r2SCAN, by a search for non-collinear orders run on orthorhombic NdFeRu in No. 74 (remark: 4f moments left out) finished: net moment μ_net with unconstrained spin directions = 2.88 μB per formula unit
r2SCAN run on rhombohedral Ba2Pd6GeAs in No. 166, neutral B interstitial defect (B_i), 30-atom cell finished: electronic density of states near the Fermi level (within about 0.4 eV) = 0.355 states/eV per atom
r2SCAN+rVV10 run on tetragonal BaSr3Pd in No. 107 (remark: metallic, and in good metals electrons carry most of the heat) finished: Pugh's ratio B/G = 1.53, longitudinal elastic wave velocity (vl) = 2.80 km s⁻¹, transverse sound velocity = 1.65 km s⁻¹, Debye velocity = 1.83 km s⁻¹, Debye temp. = 151 K, minimum lattice thermal conductivity κ_min = 0.26 W/(m·K)
r2SCAN run on tetragonal LaRuAl4Si2 in No. 123 finished: unsigned quadrupole coupling constant (QCC) of Ru = 17.2 MHz, highest nuclear quadrupole resonance frequency of ruthenium = 5.16 MHz, principal component of the electric field gradient at the aluminum site = 2.84 ×10²¹ V/m², aluminum electric field gradient (EFG) asymmetry parameter = 0.89, unsigned quadrupole coupling constant (QCC) of Al = 10.1 MHz, highest nuclear quadrupole resonance frequency of aluminum = 2.71 MHz